Calculated properties

r2SCAN meta-GGA run on Au1 Cu2 Si1 in Pmm2, orthorhombic finished: formation energy relative to the convex hull = 98 meV atom⁻¹, crystal binding energy relative to isolated atoms = 3.93 eV/atom, total DOS at the Fermi energy = 0.28 per eV per atom, γ_bare = 2.64 mJ/(mol K²), ρ_calc = 10.75 g/cm^3, E_form (SOC) = 0.030 eV/atom